Calculated properties

| crystal | space group | theory | result |
|---|---|---|---|
| tetragonal LaLuAl2O6 | P4/mmm | PET-OMAD-S (machine-learned potential) | volume of the conventional unit cell (10 atoms) 104.0 Å³ |
| orthorhombic Ga5P4As | Imm2 | GGA-PBE | volume of the conventional unit cell (20 atoms) 427.7 Å³ |
| RbHg2AsBr2 | P-4m2 | r2SCAN+rVV10 | volume of the conventional unit cell (6 atoms) 198.3 Å³ |
| hexagonal IrSbTe4 | P63/mmc | r2SCAN+rVV10 | volume of the conventional unit cell 367.7 Å³; number of formula units Z 2 |
| CaSn2S3 | P21/m | r²SCAN | volume of the conventional unit cell 904.3 Å³; number of atoms in the cell 36 |
| Ca4Ga2Al | R-3m | PET-MAD-S 1.6 (machine-learned potential) | volume of the conventional unit cell (hexagonal axes) 583.2 Å³; number of formula units Z 3 |
| monoclinic TaPtS3Se | Pm | SCAN+rVV10 | volume of the conventional unit cell (Z = 1) 118.1 Å³ |
| monoclinic Sr8Ca2La | C2/m | r²SCAN | volume of the conventional unit cell 1154 Å³; number of formula units Z 2 |
| wurtzite BP | - | GGA-PBE | volume of the conventional unit cell 46.98 Å³; number of formula units Z 2 |
| tetragonal CaNiSi | P4/nmm | r²SCAN | volume of the conventional unit cell 110.3 Å³; number of formula units Z 2 |
| LaCuGa3 | Fmm2 | HSE | volume of the conventional unit cell (Z = 4) 385.5 Å³; volume per atom 19.27 Å³ |
| monoclinic Os4Al13 | C2/m | r²SCAN | volume of the conventional unit cell (Z = 2) 519.2 Å³ |
| tetragonal PbGeAs2 | I-42d | OFR2 | volume of the conventional unit cell (Z = 4) 410.3 Å³; volume per atom 25.64 Å³ |
| rhombohedral CdHgSeTe | R3m | r2SCAN+D4 | volume of the conventional unit cell (hexagonal axes) 382.9 Å³; number of formula units Z 3 |
| orthorhombic TiGeO4 | Cmmm | r²SCAN | volume of the conventional unit cell (12 atoms) 119.1 Å³ |
| TiIrSn | F-43m | r²SCAN | volume of the conventional unit cell 235.7 Å³; number of formula units Z 4 |
| tetragonal Zr2O | P42/mnm | r²SCAN | volume of the conventional unit cell (Z = 2) 96.18 Å³ |
| Cr | Im-3m | PET-OMAD-S (machine-learned potential) | volume of the conventional unit cell 22.20 Å³; number of atoms in the cell 2; volume per atom 11.10 Å³ |
| monoclinic CaNi2O4 | P2/c | PBE+U | volume of the conventional unit cell (Z = 4) 321.2 Å³; volume per atom 11.47 Å³ |
| In2Sb2Se3Te3 | P1 | rVV10 | volume of the conventional unit cell 303.1 Å³; number of formula units Z 1 |
| cubic Ca2ZrFeO6 | Fm-3m | PET-OMat-S (machine-learned potential) | volume of the conventional unit cell 502.7 Å³; number of formula units Z 4 |
| Sr2In2O5 | Pbcm | r²SCAN | volume of the conventional unit cell 558.7 Å³; number of formula units Z 4 |
| trigonal Al6NP4As | P3m1 | r²SCAN | volume of the conventional unit cell (Z = 1) 229.7 Å³; volume per atom 19.14 Å³ |
| rhombohedral Ga6AlP5As2 | R3m | r²SCAN | volume of the conventional unit cell (hexagonal axes) 880.8 Å³; number of formula units Z 3 |